Calculated properties

r2SCAN+rVV10 gives LiRhSe$_2$ (No. 164) a volume of the conventional unit cell (Z = 1) of 70.88 Å³ and a volume per atom of 17.72 Å³. r2SCAN+rVV10 gives Ca$_2$HgSe$_3$ (No. 9) a volume of the conventional unit cell (24 atoms) of 787.9 Å³. DFT-r2SCAN predicts that Mn$_2$FeCo (No. 99) has a volume of the conventional unit cell (Z = 1) of 49.72 Å³. DFT-HSE06 gives Ba$_2$In$_3$Si (No. 38) a volume of the conventional unit cell of 402.8 Å³ and a number of atoms in the cell of 12. PET-OMat-S (machine-learned potential) predicts that Mn2SiO4 (Fd-3m) (remark: not the ground state) has a volume of the conventional unit cell (Z = 8) of 608.2 Å³. DFT-HSE06 predicts that HfCo2B2 (I4/mmm) has a volume of the conventional unit cell (Z = 2) of 99.58 Å³. DFT-r2SCAN gives AlAsO$_3$ (No. 62) a volume of the conventional unit cell (20 atoms) of 197.2 Å³. DFT-r2SCAN predicts that Li$_9$Mg$_2$CoO$_3$ (No. 164) (remark: doubtful: the run may have ended in a false, metastable or unconverged electronic or spin state) has a volume of the conventional unit cell (Z = 1) of 194.7 Å³. DFT-r2SCAN predicts that Sn5Nb3O12F (P63/m) has a volume of the conventional unit cell of 726.6 Å³ and a number of atoms in the cell of 42. revTPSS gives PtNi$_3$ (No. 10) a volume of the conventional unit cell (Z = 1) of 47.48 Å³. SevenNet-0 (machine-learned potential) gives SrLa (No. 187) a volume of the conventional unit cell of 89.30 Å³ and a number of atoms in the cell of 2. PET-MAD-S 1.6 (machine-learned potential) predicts that Ag$_4$CuBr$_5$ (No. 160) has a volume of the conventional unit cell (hexagonal axes, 30 atoms) of 853.9 Å³. DFT-PBEsol gives Ba$_2$CaMgN$_8$ (No. 5) a volume of the conventional unit cell (Z = 2) of 371.1 Å³. DFT-r2SCAN gives Ag$_2$HgSiSSe$_3$ (No. 8) a volume of the conventional unit cell (Z = 2) of 397.3 Å³. r2SCAN+rVV10 predicts that Np2OCl8 (Immm) has a volume of the conventional unit cell (22 atoms) of 694.8 Å³. DFT-PBEsol gives Pd$_9$AgBi$_2$ (No. 123) a volume of the conventional unit cell of 194.3 Å³ and a number of atoms in the cell of 12. r2SCAN+U gives CsCr$_3$O$_8$ (No. 147) a volume of the conventional unit cell of 196.3 Å³ and a number of atoms in the cell of 12. rev-vdW-DF2 gives Si (Cmcm) a volume of the conventional unit cell (4 atoms) of 64.33 Å³. DFT-r2SCAN gives Nb$_2$MoAl (No. 123) a volume of the conventional unit cell of 67.36 Å³, a number of formula units Z of 1 and a volume per atom of 16.84 Å³. PBE+D3(BJ) gives GaP a volume of the conventional unit cell of 165.3 Å³ and a number of formula units Z of 4. DFT-r2SCAN gives SrZn$_2$ (No. 227) a volume of the conventional unit cell of 535.9 Å³ and a number of formula units Z of 8. PET-OMat-S (machine-learned potential) gives Pb$_3$Ge$_3$Si$_2$ (No. 25) a volume of the conventional unit cell (Z = 1) of 236.6 Å³ and a volume per atom of 29.57 Å³. DFT-r2SCAN gives chalcopyrite-ordered Ga$_2$SbAs a volume of the conventional unit cell of 410.1 Å³ and a number of formula units Z of 4. DFT-r2SCAN gives Lu4Pt4AlGa (C2/m) a volume of the conventional unit cell of 394.0 Å³ and a number of formula units Z of 2. DFT (LDA) gives Al$_4$P$_3$As (No. 160) a volume of the conventional unit cell (hexagonal axes) of 497.2 Å³, a number of formula units Z of 3 and a volume per atom of 20.72 Å³. PET-OMat-S (machine-learned potential) gives Si7C (Amm2) a volume of the conventional unit cell of 281.3 Å³ and a number of formula units Z of 2. DFT-r2SCAN predicts that Ba3B6O11F2 (P21) has a volume of the conventional unit cell of 532.4 Å³ and a number of atoms in the cell of 44. HISS gives MnRu$_2$Bi (No. 225) a volume of the conventional unit cell of 251.2 Å³ and a number of atoms in the cell of 16. DFT-r2SCAN gives HgGe$_2$O$_5$ (No. 2) a volume of the conventional unit cell of 187.7 Å³ and a number of formula units Z of 2. DFT-r2SCAN predicts that HfTaBC (No. 63) has a volume of the conventional unit cell (16 atoms) of 191.7 Å³ and a volume per atom of 11.98 Å³. TM gives rutile HfO$_2$ a volume of the conventional unit cell of 74.79 Å³, a number of formula units Z of 2 and a volume per atom of 12.46 Å³. PET-MAD-S 1.6 (machine-learned potential) predicts that Mg2CdHg2Te5 (I-4m2) has a volume of the conventional unit cell of 694.7 Å³ and a number of atoms in the cell of 20.